[HSE06] GaY3O6 in Cmc21: electron complexity factor (HSE06) = 1, minimum eigenvalue of the electron effective mass tensor at the HSE06 level = 0.46 m0, effective mass m* of electrons along the axis of largest mass from the HSE06 hybrid functional = 0.50 m0, min[E_CB2(k) − E_CB1(k)] for k near the CBM (HSE06) = 0.94 eV, assured electron Fermi-surface complexity factor N_v*K* at the HSE06 level = 1, assured electron DOS mass m_de calculated with the HSE06 hybrid functional = 0.47 m0